DFT results

TiAg$_2$BaS$_4$ (I222); HSE06 + spin-orbit coupling; intrinsic thermopower at 900 K with a scattering rate proportional to the density of states: 714 μV/K
barium metavanadate (P-31m); r2SCAN + spin-orbit coupling; intrinsic thermopower at 900 K with a scattering rate proportional to the density of states: 680 μV/K
InLaPO (R-3m); r2SCAN + spin-orbit coupling; intrinsic thermopower at 900 K with a scattering rate proportional to the density of states: 182 μV/K
Pt$_2$LuB (P6$_2$22); r2SCAN + spin-orbit coupling (remark: The undoped crystal's own electrons and holes change the coefficient by 10 μV/K or more up to 10²¹ per cm³ at 300 K, up to 10²¹ at 600 K and up to 10²¹ at 900 K, and the second set's often at heavier doping and lower temperature too. Those values, of which some even have their sign reversed, hang on the overlap, and on giving electrons and holes the same relaxation time. r2SCAN can close a real gap. HSE06 gives these bands no gap); intrinsic thermopower at room temperature with a scattering rate proportional to the density of states: -32 μV/K; intrinsic thermopower at 600 K with a scattering rate proportional to the density of states: -45 μV/K; intrinsic thermopower at 900 K with a scattering rate proportional to the density of states: -47 μV/K